Crystal  Symmetry  Functional  Result
Zr2TeI2  Cm  rev-vdW-DF2  unit cell volume (Z = 4) 577.0 Å³; volume per atom 28.85 Å³
MgGa2Te4  P-42m  DFT-PBEsol  conventional cell volume 220.0 Å³; number of atoms in the cell 7; volume per atom 31.42 Å³
Pd2P2O7  C2/c, No. 15  DFT-r2SCAN  cell volume 557.0 Å³; number of formula units Z 4
CdIr2Se4  Fd-3m, No. 227  DFT-r2SCAN  cell volume V 1233 Å³; number of atoms in the cell 56; volume per atom 22.02 Å³
NbPdZn2  C2/m, No. 12  DFT-r2SCAN  unit-cell volume 1923 Å³; number of formula units Z 32
Rb2Zn2OSeS  Cm  GAM  unit cell volume (14 atoms) 347.3 Å³
A-site-ordered spinel CuGaCr4S8  -  MACE-MPA-0 (machine-learned potential)  unit cell volume 997.8 Å³; number of atoms in the cell 56
AuAlSe2  P3m1, No. 156  PET-MAD-S 1.6 (machine-learned potential)  unit cell volume (Z = 1) 101.8 Å³
Ca2CdZnO4  I-42m, No. 121  DFT-HSE06  volume of the conventional unit cell 249.0 Å³; number of formula units Z 2
beta-MgH2  Pa-3, No. 205  r²SCAN+rVV10  cell volume (12 atoms) 109.1 Å³
CoIrNiSi6  P3m1, No. 156  DFT-r2SCAN  conventional cell volume (9 atoms) 121.8 Å³
Sr3Ga2P4  C2/c  MACE-MPA-0+D3(BJ) (machine-learned potential)  unit cell volume 870.5 Å³; number of atoms in the cell 36
SnGeO2  P4/nmm, No. 129  rev-vdW-DF2  cell volume 129.1 Å³; number of formula units Z 2
Li5V2Mo3O10  P-1, No. 2  r²SCAN+U+rVV10  conventional cell volume (Z = 1) 191.2 Å³; volume per atom 9.560 Å³
rock-salt LiCl  Fm-3m  r²SCAN+D4  unit cell volume 129.6 Å³; number of formula units Z 4; volume per atom 16.20 Å³
B2 RuGa  Pm-3m, No. 221  optB86b-vdW  volume of the unit cell (2 atoms) 27.28 Å³
SnSi3  Pmm2, No. 25  DFT-PBEsol  unit cell volume 185.0 Å³; number of formula units Z 2; volume per atom 23.13 Å³
Li5NCl2  I-4m2, No. 119  r²SCAN+D4  unit-cell volume 220.0 Å³; number of formula units Z 2
Be2Mg5S4Se3  R3m  DFT-r2SCAN  unit-cell volume (hexagonal axes, 42 atoms) 907.3 Å³
Pb2ScTaO6  P4/mmm, No. 123  SevenNet-0+D3(BJ) (machine-learned potential)  conventional cell volume 135.5 Å³; number of atoms in the cell 10
NaTcO(AsO4)  Pnma, No. 62  DFT-r2SCAN  unit cell volume (Z = 4) 404.8 Å³
Rh2Si  Pnma  DFT-r2SCAN  volume of the unit cell 157.6 Å³; number of formula units Z 4
NbZr4N5  Immm, No. 71  DFT-PBEsol  volume of the unit cell 230.6 Å³; number of atoms in the cell 20
double perovskite LiSr2ReO6  Fm-3m, No. 225  PET-MAD-S 1.6 (machine-learned potential)  unit cell volume 482.9 Å³; number of formula units Z 4